Simulation summary

Compound; Space group; Case; Theory; Longest distance from Ti to its first shell of neighbours [Å]; Strain normal to the (001) plane [%]
monoclinic Ti4SnS10; C2/m; +2.4% biaxial strain in the (001) plane; HSE06+D3; 2.513; -1.456